Computed values

Task: estimate the GGA-PBEsol result for LaTaO4 (Cmc21).
Answer: cell volume (Z = 4) 323.9 Å³

Task: estimate the PET-MAD-S 1.6 (machine-learned potential) result for TaTiAl6 (C2/m).
Answer: cell volume (Z = 2) 249.7 Å³